compound; space group; functional; phonon entropy Sph(50 K) [J/(mol K)]; phonon entropy Sph(100 K) [J/(mol K)]; phonon entropy Sph(200 K) [J/(mol K)]; phonon entropy Sph(298 K) [J/(mol K)]; phonon entropy Sph(600 K) [J/(mol K)]; phonon entropy Sph(1000 K) [J/(mol K)]; measured
BiMg2O4; Fd-3m; r2SCAN meta-GGA; 9.8; 32.2; 87.5; 137.9; 245.7; 331.8; -
Sr3Fe2O7; I4/mmm; r²SCAN+U; 13; 61; 175; 268; 458; 606; -
marcasite-type sodium superoxide (NaO2); -; r2SCAN meta-GGA; 6.6; 24.9; 58.8; 82.8; 129.3; 165.6; NaO2 (cubic, Fm-3m): standard entropy = 115.9 J/(mol K) (298 K)
CaZnPF; P4/nmm; r2SCAN meta-GGA; 8.0; 31.2; 77.6; 112.4; 178.4; 228.4; -